{"formula": "AgHg₂InTe₄", "sg": "I-42m", "xc": "HSE06+D3", "cell volume V [Å³]": 526.1, "number of atoms in the cell": 16, "volume per atom [Å³]": 32.88}
{"formula": "W₂Ag", "sg": "Fmmm", "xc": "DFT (PBEsol)", "cell volume V [Å³]": 192.4, "number of formula units Z": 4, "volume per atom [Å³]": 16.04}
{"formula": "LuScSi₂", "sg": "Amm2", "xc": "HSE06 hybrid DFT", "cell volume V (Z = 2) [Å³]": 152.4, "volume per atom [Å³]": 19.06}
{"formula": "BeCdGeS₃O", "sg": "P1", "xc": "DFT (PBEsol)", "cell volume V (Z = 1) [Å³]": 128.4, "volume per atom [Å³]": 18.34}